Formula; Space group; System; Theory; Remark; Result
YAgGa; #12; -; r²SCAN; -; elastic Debye temperature 300.5 K
TaTiW4; #12; uniaxial [010] strain of +0.8%; GGA-PBEsol; -; volume 16.0 Å³/atom
Hf2NbRu2Cu; #99; -; PET-OMat-S (machine-learned potential); -; "elastic constant C44 76.41 GPa; Poisson's ratio (Hill average) 0.319; longitudinal speed of sound in a polycrystal 4.835 km/s; transverse speed of sound in a polycrystal 2.494 km/s; elastic Debye temperature 326.2 K"
hexagonal-diamond Ge; -; CB electrons; r2SCAN + spin-orbit coupling; The undoped crystal's own electrons and holes change the coefficient by 10 μV/K or more up to 10¹⁸ per cm³ at 300 K, up to 10¹⁹ at 600 K and up to 10¹⁹ at 900 K, and the second set's often at heavier doping and lower temperature too. Those values hang on the gap, and on giving electrons and holes the same relaxation time. r2SCAN can close a real gap. HSE06 gives these bands a gap of 0.29 eV; "Seebeck coefficient at 600 K (doping 1e+18 per cm³) -121 μV/K; Seebeck coefficient at 600 K (doping 1e+19 per cm³) -171 μV/K; Seebeck coefficient at 600 K (doping 1e+20 per cm³) -160 μV/K; Seebeck coefficient at 600 K (doping 1e+21 per cm³) -77 μV/K"
RbMnAsO; #26; -; r2SCAN shifted to the HSE06 gap; -; "onset of direct absorption at 10 per μm 0.70 eV; efficiency of an ideal solar cell 0.5 μm thick by direct absorption 20.5 %"
La5NiRe3O16; #2; -; r2SCAN+U shifted to the HSE06 gap; -; "calculated onset above band gap 0.17 eV; onset of direct absorption at 10 per μm 2.14 eV; direct absorption at 589 nm 6.2 per μm; efficiency of an ideal solar cell 0.5 μm thick by direct absorption 26.3 %"
Ba3Sr4Sn4; #71; -; HSE; -; calculated band gap 0.38 eV
Sr4AuIn; C2/c; -; r²SCAN; -; volume 40.0 Å³/atom
BaIrO3; #186; -; r²SCAN; -; density of states within about 0.4 eV of the Fermi level 0.448 states/eV per atom
P63/mmc Mg (10-10)/I222 Ag2BaSnSe4 (001), fit 4; -; -; r2SCAN+rVV10; -; "shortest distance across 2.54 Å; interface dipole -0.841 eV"
Fr2PS5; P-1; -; r2SCAN+rVV10; -; "energy above hull 0.0 meV/atom; density 4.17 g/cm³; formation energy with spin-orbit coupling -0.880 eV/atom"
Ag2CuTaTe4; #111; -; HSE; -; magnetic moment 0.00 μB/atom
monoclinic Sr2ZnWO6; -; -; r²SCAN; -; "energy above hull 0.0 meV/atom; cohesive energy 5.72 eV/atom; density 6.92 g/cm³; formation energy with spin-orbit coupling -2.703 eV/atom"
Y6C2N; #12; -; r2SCAN+rVV10; -; "shear modulus 35.6 GPa; Young's modulus 91.7 GPa; Poisson ratio 0.29; density 4.76 g/cm³; hydrostatic bulk modulus 70.9 GPa; universal anisotropy index 2.9"
Bi2STeBr2; P3m1; -; r2SCAN+rVV10; -; hole mass (harmonic mean over directions) 1.266 m_e
AgAlTe2; #122; -; r2SCAN+rVV10 and r2SCAN; -; mean electronic permittivity 7.62
SrGa2O4; #4; strontium on the gallium site, Wyckoff position 2a (0.27, 0.34, 0.2); r2SCAN with HSE06 band edges; further charges may be stable; "zero phonon line (electron capture at charge 0) 2.73 eV; relaxation energy (electron capture at charge 0) 1.25 eV; mean phonon energy (electron capture at charge 0) 48 meV; lower bound on the Huang Rhys factor (electron capture at charge 0) 25.8; classical barrier to nonradiative capture (electron capture at charge 0) 0.44 eV; emission peak if radiative (electron capture at charge 0) 1.48 eV"
NaUSiO5; #15; -; r2SCAN+U; -; electron effective mass 3.80 m_e
Co6PtGe4; #156; +3% (0001) biaxial strain, out-of-plane dimension fixed; GGA-PBEsol; -; "density of states within about 0.4 eV of the Fermi level 1.134 states/eV per atom; spin polarisation near the Fermi level -41.38 %; largest spin moment on one atom 1.506 μB; energy relative to the unstrained cell 30.51 meV/atom; mean in-plane stress, positive in tension 11.93 GPa"
GeSe2F5; #12; -; r2SCAN+rVV10; -; "unscreened plasma energy of free electrons 1.71 eV; least unscreened plasma energy over polarisations 0.08 eV; lowest plasmon 1.28 eV; interband onset 3.53 eV; width of clear window above plasmon 2.24 eV; sunlight absorbed by an opaque piece 83 %"
Nb2RhZn; #47; -; r²SCAN; -; "interband ε2 (0.5 eV) 63; interband ε2 (0.75 eV) 51; interband ε2 (1 eV) 33; interband ε2 (1.25 eV) 29; interband ε2 (1.5 eV) 31; interband ε2 (2 eV) 25"
InAl2NAs2; #156; -; PET-OMat-S (machine-learned potential); -; "elastic constant C11 64.18 GPa; elastic constant C12 78.12 GPa; elastic constant C13 48.91 GPa; elastic constant C33 168.0 GPa; elastic constant C44 25.81 GPa"
wurtzite AlAs; P63mc; (21-30) surface; r2SCAN+rVV10; -; surface energy 0.91 J/m2
MgHgZn2S4; #115; -; HSE; -; lowest optical phonon at the zone centre (negative if imaginary) 38.45 cm⁻¹